* Ga3AlSbAs3 [Pmm2]: DFT (PBEsol) electron band mass 0.03 m_e
* cadmium beryllium telluride CdBe₄Te₅ [No. 119], positive charge carriers (holes): HSE06 + spin-orbit coupling thermopower S with 1e+18 carriers/cm³ at 300 K 386 μV/K, thermopower S with 1e+19 carriers/cm³ at 300 K 212 μV/K, thermopower S with 1e+20 carriers/cm³ at 300 K 108 μV/K, thermopower S with 1e+21 carriers/cm³ at 300 K 31 μV/K
* V₃Co₅ intermetallic [No. 65]: DFT (r2SCAN) (remark: metallic, and in good metals electrons carry most of the heat) K/G 2.31, longitudinal sound velocity 6.41 km/s, transverse sound velocity 3.36 km/s, average speed of sound 3.76 km/s, Debye temp. 496 K, glass limit of κ_lat 1.4 W m-1 K-1
* Pt₂In₃ intermetallic [No. 164]: DFT (r2SCAN) colour parameter L* 80, colour parameter a* 1, CIELAB b* 2, CIELAB chroma C* 2
* rubidium thallium gold oxide RbTl₂AuO₂ [No. 58]: r2SCAN+rVV10 cell volume per atom 23.7 Å³ per atom
* lanthanum gold germanide LaAu₂Ge₂ [No. 139]: DFT (r2SCAN) asymmetry parameter of the electric field gradient at La 0.00, main component Vzz of the EFG tensor at Ge 4.46 ×10²¹ V/m², asymmetry parameter of the electric field gradient at Ge 0.00
* Ba2Mg2Sb2O [P63/mmc]: r2SCAN+rVV10 and r2SCAN αe 0.932, electron polaron binding energy 24 meV, electron polaron mass 0.38 m_e, valence-band Fröhlich constant 1.03, stabilisation energy of the hole polaron 26 meV, m_pol (holes) 0.62 m_e
* Sr₄BiNTe [No. 107]: r2SCAN+rVV10 shear elastic modulus 24.7 GPa, modulus of elasticity in tension 61.9 GPa, Poisson ratio 0.25, crystal density 5.30 g/cm³, incompressibility K 41.8 GPa, universal anisotropy index A^U 0.29
* BaMgGaSn₂ intermetallic [No. 119]: DFT (r2SCAN) distance between the nearest gallium and tin atoms 2.89 angstrom, distance between the nearest magnesium and tin atoms 2.89 angstrom, distance between the nearest barium and tin atoms 3.70 angstrom
* bismuth gallium aluminum selenide BiGaAlSe₄ [No. 126]: r2SCAN+rVV10 electron band mass 1.20 m_e
* Tb₂Co(SO₄)₂(TeO₃)₂ [No. 2]: r2SCAN+U θCW without 4f moments -2.3 K
* ScAl2P6 [P6/mmm]: MACE-MPA-0 (machine-learned potential) (remark: doubtful: it relaxed to a cell whose proportions differ from the given one's by over 8%) ΔHf 0.04 eV/atom
* Nb₂Ru₂CN [No. 6]: hybrid DFT (HSE06) electronic density of states near the Fermi level (within about 0.2 eV) 0.352 states/eV per atom
* aluminium nitride, Hf_Al-Nᵢ associate: DFT (r2SCAN) metastable (0/−1) defect level above the top of the valence band 4.56 eV, metastable (−1/−2) defect level above the top of the valence band 2.94 eV
* LaScO₃/Sr₀.₅Ba₀.₅HfO₃, strained to LaInO₃ (001): a dielectric-dependent hybrid + spin-orbit coupling (remark: this method failed a lab check: barrier for electrons) conduction band discontinuity ΔEc (positive if higher in Sr0.5Ba0.5HfO3) -0.489 eV
* barium strontium iridium oxide Ba₃SrIr₂O₉ [No. 15], (010) surface, outermost layer Ba (out of BaO), subsurface O (out of BaO) and 4 O and, on the other side, outermost layer Ba (out of BaO), subsurface 2 Sr, O (out of BaO) and 4 O: DFT (r2SCAN) mean specific surface energy 0.97 J m-2, mean direction-averaged surface stress (tensile positive) 1.3 N/m
* cesium molybdenum fluoride CsMoF₆ [No. 71]: r2SCAN+U formation energy relative to the convex hull 39 meV atom⁻¹, crystal density 2.41 g/cm³
* Ti2VPdN [P4/mmm]: DFT (r2SCAN) shear elastic modulus 105 GPa, modulus of elasticity in tension 268 GPa, Poisson ratio 0.27, crystal density 6.68 g/cm³, incompressibility K 198 GPa, universal anisotropy index A^U 0.36
* NbSeS [No. 164]: r2SCAN+rVV10 absorption cross section per unit volume of a small sphere in water from 400 to 700 nm 6.8 μm²/μm³, absorption cross section per unit volume of a small sphere in water from 700 to 1350 nm 2.9 μm²/μm³
* YCo3B2 [P6/mmm], at 5 GPa: DFT (PBEsol) lowest q = 0 optical phonon frequency ν_opt (minus sign if imaginary) 169.8 1/cm
* BeTe [P42/mnm], -1% uniaxial strain along [110]: SevenNet-l3i5 (machine-learned potential) cell volume per atom 23.8 Å³ per atom
* C₁₂H₁₄BrCuN₂ [No. 2]: r2SCAN+rVV10 shifted to the HSE06 gap RI (long-wavelength limit) 1.81, high-frequency relative permittivity 3.28, 589 nm refractive index 1.87, static electronic birefringence 0.328, optical birefringence at 589 nm 0.368, V-number 16
* Lu2O2(O2) [C2/m], at 600 K: DFT (r2SCAN) median mean free path of heat carriers 29 nm, median group velocity vg of the heat carriers 2.7 km/s, median τ of heat-carrying phonons 9.6 ps
* LiAsF₆·H₂O [No. 74]: hybrid DFT (HSE06) computed direct gap Eg^dir 7.10 eV, computed band-gap energy (incl. SOC) 7.10 eV
* lanthanum gallium tin oxide La₃Ga₅SnO₁₄ [No. 150], (10-10) surface, outermost layer O, subsurface GaO, from the bulk band edges: hybrid DFT (HSE06) surface ionization potential (IP) 7.74 eV
* Ba₃SrSb₂O₉ [No. 2]: hybrid DFT (HSE06) computed band gap Eg 5.13 eV
* La2Cu3Si [Fmmm]: DFT (r2SCAN) cell volume per atom 21.2 Å³ per atom
* caesium hexafluoroantimonate [No. 148], Fᵢ center: r2SCAN with HSE06 band edges zero-phonon line energy E_ZPL for capture of an electron by the defect with charge 0 4.36 eV, relaxation energy for electron capture in charge state 0 1.77 eV, mean phonon energy Eph for capture of an electron by the 0 charge state 52 meV, lower-bound Huang-Rhys factor for capture of an electron by the defect with charge 0 33.8, PL peak position for radiative electron capture by the 0 charge state 2.58 eV
* calcium nickel iridium boride Ca₃Ni₆IrB₂ [No. 166]: DFT (r2SCAN) second-order elastic constant C11 205 GPa, second-order elastic constant C12 78.9 GPa, second-order elastic constant C13 82.7 GPa, second-order elastic constant C33 258 GPa, second-order elastic constant C44 51.2 GPa, second-order elastic constant C14 5.7 GPa
* Cu₅In intermetallic [No. 189]: r2SCAN with the coupling to phonons Sommerfeld coefficient γ (r2SCAN, SOC-corrected where applicable) 4.87 mJ/(mol K²)
* Cmcm YSi(111) on R-3m Pt3Te4(0001): r2SCAN+rVV10 work of separation W_sep 1.20 J m-2, shortest film–substrate distance 2.58 angstrom, Φ(YSi) − Φ(Pt₃Te₄) -1.11 eV
* SnO [Pmn21], O vacancy: hybrid DFT (HSE06) (remark: further charges may be stable) (+2/+1) defect level above the top of the valence band 0.64 eV, (+2/+1) defect level below the bottom of the conduction band 1.44 eV, (+1/0) defect level above the top of the valence band 0.77 eV, (+1/0) defect level below the bottom of the conduction band 1.31 eV